Calculated properties

In4MnAgS8 (R3m, rhombohedral) by DFT-r2SCAN => Cv(50 K) 98 J/(mol K), Cv(100 K) 203 J/(mol K), Cv(200 K) 295 J/(mol K), Cv(298 K) 322 J/(mol K), Cv(600 K) 342 J/(mol K), Cv(1000 K) 347 J/(mol K)
RuAg6F12 (R-3, rhombohedral) by DFT-r2SCAN => Cv(50 K) 162 J/(mol K), Cv(100 K) 281 J/(mol K), Cv(200 K) 388 J/(mol K), Cv(298 K) 428 J/(mol K), Cv(600 K) 460 J/(mol K), Cv(1000 K) 469 J/(mol K)
Cs2LiNdB2O6 (Pbcm, orthorhombic) by DFT-r2SCAN => Cv(50 K) 62 J/(mol K), Cv(100 K) 119 J/(mol K), Cv(200 K) 178 J/(mol K), Cv(298 K) 211 J/(mol K), Cv(600 K) 263 J/(mol K), Cv(1000 K) 283 J/(mol K)
orthorhombic AlFeO3 by r²SCAN+U => Cv(50 K) 5.5 J/(mol K), Cv(100 K) 25.0 J/(mol K), Cv(200 K) 63.5 J/(mol K), Cv(298 K) 87.0 J/(mol K), Cv(600 K) 112.5 J/(mol K), Cv(1000 K) 120.0 J/(mol K)
Bi2Ga2Al2O9 (Pbam) by DFT-r2SCAN => Cv(50 K) 45 J/(mol K), Cv(100 K) 110 J/(mol K), Cv(200 K) 214 J/(mol K), Cv(298 K) 276 J/(mol K), Cv(600 K) 342 J/(mol K), Cv(1000 K) 362 J/(mol K)
cubic RbNiF3 (Pm-3m) by r²SCAN+U => Cv(50 K) 22.0 J/(mol K), Cv(100 K) 60.5 J/(mol K), Cv(200 K) 98.5 J/(mol K), Cv(298 K) 111.0 J/(mol K), Cv(600 K) 121.0 J/(mol K), Cv(1000 K) 123.5 J/(mol K)
AlGaZnSe4 (I-4, tetragonal) by DFT-r2SCAN => Cv(50 K) 53.2 J/(mol K), Cv(100 K) 106.4 J/(mol K), Cv(200 K) 149.1 J/(mol K), Cv(298 K) 161.7 J/(mol K), Cv(600 K) 171.5 J/(mol K), Cv(1000 K) 173.6 J/(mol K)
2H-MoS2 (P63/mmc, hexagonal) by r²SCAN+rVV10 => Cv(50 K) 6.9 J/(mol K), Cv(100 K) 24.0 J/(mol K), Cv(200 K) 51.3 J/(mol K), Cv(298 K) 62.4 J/(mol K), Cv(600 K) 71.4 J/(mol K), Cv(1000 K) 73.5 J/(mol K); vs experiment: heat capacity 63.6 J/(mol K) (molybdenite, C7, 298.15 K)
Al2Rb2Sb2O7 (P-3m1, trigonal) by DFT-r2SCAN => Cv(50 K) 73 J/(mol K), Cv(100 K) 134 J/(mol K), Cv(200 K) 204 J/(mol K), Cv(298 K) 247 J/(mol K), Cv(600 K) 298 J/(mol K), Cv(1000 K) 313 J/(mol K)
InAsO4 (I41/amd, tetragonal) by DFT-r2SCAN => Cv(50 K) 18.0 J/(mol K), Cv(100 K) 51.0 J/(mol K), Cv(200 K) 89.4 J/(mol K), Cv(298 K) 110.4 J/(mol K), Cv(600 K) 135.6 J/(mol K), Cv(1000 K) 144.0 J/(mol K); vs experiment: InAsO4 (phase not stated): heat capacity 119.32 J/(mol K) (298 K)
AgAsO2 (C2) by DFT-r2SCAN => Cv(50 K) 27.2 J/(mol K), Cv(100 K) 47.6 J/(mol K), Cv(200 K) 69.6 J/(mol K), Cv(298 K) 81.2 J/(mol K), Cv(600 K) 93.6 J/(mol K), Cv(1000 K) 97.6 J/(mol K)
RhNiTeO6 (P42nm, tetragonal) by r²SCAN+U => Cv(50 K) 13.5 J/(mol K), Cv(100 K) 54.9 J/(mol K), Cv(200 K) 124.2 J/(mol K), Cv(298 K) 163.8 J/(mol K), Cv(600 K) 205.2 J/(mol K), Cv(1000 K) 216.9 J/(mol K)